crystal; symmetry; case; theory; remark; result
monoclinic TiNb3Hf2C6(110); C2/m, monoclinic; film thickness 9.0 Å; DFT (r2SCAN); -; γ_surf 2.49 J m⁻²
Cr2Ni9Cu; P4/mmm; -; r²SCAN + SOC; -; "Cu orbital moment for magnetization along the c axis 0.003 μ_B; Cu orbital magnetic moment (spin quantization axis along a) 0.003 μ_B"
cubic boron nitride; F-43m, cubic; neutral nitrogen vacancy, μ_N at the N-rich limit; DFT (r2SCAN); -; "E_f (unrelaxed) 8.56 eV; change in net magnetic moment 1 μ_B"
InSbSe; Cm; electrons; HSE06 + SOC; -; "maximum PF/τ at 300 K 8.7 ×10¹⁰ W/(m K² s); maximum PF/τ at 600 K 29 ×10¹⁰ W/(m K² s); maximum PF/τ at 900 K 48 ×10¹⁰ W/(m K² s)"
tetragonal GaNi2Pt; P4/mmm, tetragonal; -; DFT-LDA; -; volume 12.0 Å^3/atom
monoclinic Ca4Te2SeS; P2/m, monoclinic; -; r²SCAN + SOC; -; "thermoelectric power of the undoped crystal along its lowest-resistivity direction at 900 K -127 uV/K; undoped Seebeck coefficient along the second-best conducting direction at 900 K -164 uV/K; Seebeck coeff. (intrinsic, 3rd most conductive direction, 900 K) -639 uV/K"
LaRh2 contact to SiGe(110); -; -; r²SCAN with HSE06 band edges; this method failed its lab check; "n-type barrier height 0.68 eV; p-type barrier height 0.36 eV"
monoclinic Mn2FeP3O12; C2/c, monoclinic; -; r²SCAN+U; -; "vibrational free energy at 50 K 90 meV per atom; vibrational free energy at 100 K 88 meV per atom; vibrational free energy at 200 K 81 meV per atom; vibrational free energy at 298 K 67 meV per atom; vibrational free energy at 600 K -8 meV per atom; vibrational free energy at 1000 K -158 meV per atom"